Nb₇Mo (P4/mmm, #123) / optB88-vdW / cell volume V: 141.9 Å³ / number of atoms in the cell: 8
K₂SrMgI₄Br₂ (Cmc2₁, #36) / r²SCAN / unit cell volume (40 atoms): 1664 Å³
IrRhCo₂ (R3̄m, #166) / vdW-DF2 / conventional cell volume (hexagonal axes): 168.4 Å³ / number of formula units Z: 3
Ru₂OsIr₃Be₂ (P4/mmm, #123) / r²SCAN / cell volume: 98.24 Å³ / number of formula units Z: 1
luzonite-type Ga₃InN₄ / GGA-PBE / unit cell volume: 103.8 Å³ / number of atoms in the cell: 8
PtSi₂ (Fm3̄m, #225) / GGA-PBEsol / cell volume: 190.9 Å³ / number of formula units Z: 4 / volume per atom: 15.91 Å³
Mg₂TiSnO₆ (R3, #146) / LDA / cell volume (hexagonal axes, Z = 3): 315.9 Å³ / volume per atom: 10.53 Å³
CuZn₃InS₅ (C222₁, #20) / r²SCAN / unit cell volume: 808.4 Å³ / number of atoms in the cell: 40
Li8LuScTi4Te13 (P3m1) / r²SCAN / unit-cell volume (27 atoms): 680.1 Å³ / volume per atom: 25.19 Å³
Cs3LaSb2 (Ibam) / r²SCAN+rVV10 / conventional cell volume (24 atoms): 1247 Å³
MgS (P6₃mc, #186) / PBE+D3 / unit cell volume (8 atoms): 184.0 Å³
zinc-blende AlAs (F4̄3m, #216) / r²SCAN / conventional cell volume (Z = 4): 183.1 Å³
IrNi₂Sb₆ (P3̄1m, #162) / GGA-PBEsol / unit-cell volume: 190.6 Å³ / number of formula units Z: 1 / volume per atom: 21.18 Å³
Ni12SiAs3 (P4/mmm) / r²SCAN / cell volume V: 176.0 Å³ / number of formula units Z: 1 / volume per atom: 11.00 Å³
KPtAs (P213) / r²SCAN / volume of the unit cell: 299.4 Å³ / number of formula units Z: 4
Rb₂CoS₂ (Ibam, #72) / GGA-PBE / unit cell volume: 572.2 Å³ / number of formula units Z: 4